Crystal & Symmetry & Case & Method & Index of refraction n for 589 nm light & Refractive-index anisotropy at 589 nm \\
\hline
orthorhombic Br2 F1 Nb1 O1 & #44 & gap: HSE06, wavelength: 589, thickness: 500 & r²SCAN with independent particles and HSE06's gap, at 589 nm & 2.35 & 1.125 \\
Tl2Bi2MgTe5 & P3m1 & gap: own, wavelength: 589, thickness: 500 & r²SCAN with independent particles and r²SCAN's gap, at 589 nm & 6.09 & 0.307 \\